* CuMn2AlTe4 (#121): a learned potential, at 300 K with vibrations, on a structure that the potential relaxed and DFT didn't finite-temperature volume V at 300 K (MLIP, vibrations included) 29.55 A^3/atom
* Al2GeTe (#122): a learned potential, at 300 K with vibrations, on a structure that the potential relaxed and DFT didn't finite-temperature volume V at 300 K (MLIP, vibrations included) 26.47 A^3/atom